First-principles data

CsBaBr3 (space group Cmcm) by HSEsol → volume of the conventional unit cell 842.8 Å³, number of formula units Z 4
orthorhombic YP2O6F (space group Cmcm) by r2SCAN meta-GGA → volume of the conventional unit cell (40 atoms) 524.4 Å³
orthorhombic HfS5 (space group Cmcm) by vdW-DF3-opt2 → volume of the conventional unit cell 520.8 Å³, number of atoms in the cell 24, volume per atom 21.70 Å³
orthorhombic TiNbSi4 (space group F222) by r2SCAN meta-GGA → volume of the conventional unit cell (Z = 4) 342.9 Å³
TiGe2SiO8 (space group Cmmm) by DFT (PBEsol) → volume of the conventional unit cell (24 atoms) 221.3 Å³, volume per atom 9.221 Å³
BaCu2GeS4 (space group P3121) by MS2 → volume of the conventional unit cell 516.5 Å³, number of atoms in the cell 24, volume per atom 21.52 Å³
orthorhombic Sr2CdAs2 (space group Cmc21) by PET-MAD-S 1.6 (machine-learned potential) → volume of the conventional unit cell (20 atoms) 578.0 Å³
tetragonal Li7Rh (space group I41/amd) by r2SCAN meta-GGA → volume of the conventional unit cell 522.2 Å³, number of atoms in the cell 32, volume per atom 16.32 Å³
rhombohedral Ti2Se3 (space group R-3m) by rVV10 → volume of the conventional unit cell (hexagonal axes) 318.1 Å³, number of formula units Z 3, volume per atom 21.21 Å³
TlLuSe2 (space group R-3m) by r2SCAN+rVV10 → volume of the conventional unit cell (hexagonal axes, Z = 3) 330.8 Å³, volume per atom 27.57 Å³
NbO2 (space group I41/a) by r2SCAN meta-GGA → volume of the conventional unit cell 562.6 Å³, number of formula units Z 16
hexagonal CaSb (space group P-62m) by r2SCAN+rVV10 → volume of the conventional unit cell (12 atoms) 385.7 Å³, volume per atom 32.14 Å³
orthorhombic CaAg3Al2 (space group Cmmm) by r2SCAN+D3(BJ)-ATM → volume of the conventional unit cell (Z = 2) 230.9 Å³
cubic Ni3Si (space group Pm-3m) by r2SCAN+rVV10 → volume of the conventional unit cell (Z = 1) 41.26 Å³
Ti3CrTe6 (space group R-3) by PET-OMat-S (machine-learned potential) → volume of the conventional unit cell (hexagonal axes) 745.1 Å³, number of formula units Z 3, volume per atom 24.84 Å³
orthorhombic ordered Mg0.25Zn0.75O (space group Amm2) by SevenNet-l3i5 (machine-learned potential) → volume of the conventional unit cell (16 atoms) 197.7 Å³
HgMg2SeTe2 (space group I-4m2) by PBEsol+D3(BJ) → volume of the conventional unit cell 369.6 Å³, number of formula units Z 2
Pb2ZrTiO6 (space group P4mm) by DFT (PBE) → volume of the conventional unit cell 142.7 Å³, number of atoms in the cell 10
cubic Si15C12N4 (space group I-43m) by r2SCAN meta-GGA → volume of the conventional unit cell 643.6 Å³, number of formula units Z 2
perovskite BiInO3 (space group Pna21) by MACE-MPA-0 (machine-learned potential) → volume of the conventional unit cell 291.7 Å³, number of atoms in the cell 20
orthorhombic AgHgSBr (space group Pmma) by r2SCAN+rVV10 → volume of the conventional unit cell 417.0 Å³, number of formula units Z 4, volume per atom 26.06 Å³
monoclinic Mg4Au2In5 (space group P2/m) by r2SCAN meta-GGA → volume of the conventional unit cell 239.1 Å³, number of formula units Z 1
cubic Ti3In (space group Pm-3m) by DFT-LDA → volume of the conventional unit cell 66.72 Å³, number of atoms in the cell 4, volume per atom 16.68 Å³
cubic ZrBe2 (space group Fd-3m) by r2SCAN meta-GGA → volume of the conventional unit cell 319.7 Å³, number of atoms in the cell 24, volume per atom 13.32 Å³